compound; space group; functional; result
SnPbSeTe; Pmm2, orthorhombic; DFT (PBEsol); unit cell volume (Z = 2) 238.4 Å³
AgWK2Br6; Fm-3m, cubic; DFT (PBEsol); unit cell volume (40 atoms) 1182 Å³
Ga2RhZn3; Immm, orthorhombic; MACE-MPA-0 (machine-learned potential); unit cell volume (12 atoms) 197.5 Å³
Zr2SrPbO6; P4/mmm, tetragonal; r2SCAN meta-GGA; "unit cell volume 143.5 Å³; number of atoms in the cell 10; volume per atom 14.35 Å³"
cubic perovskite barium metastannate; -; MACE-MPA-0+D3(BJ) (machine-learned potential); "unit cell volume 71.86 Å³; number of formula units Z 1"
Cu7SrO12; Im-3, cubic; r2SCAN meta-GGA; unit cell volume (40 atoms) 382.4 Å³
NbBiNa2O6; R3, rhombohedral; DFT (PBEsol); "unit cell volume (hexagonal axes) 372.9 Å³; number of formula units Z 3; volume per atom 12.43 Å³"
Ga3Ru3Sc2; Pmmm, orthorhombic; r2SCAN meta-GGA; "unit cell volume 122.5 Å³; number of atoms in the cell 8; volume per atom 15.31 Å³"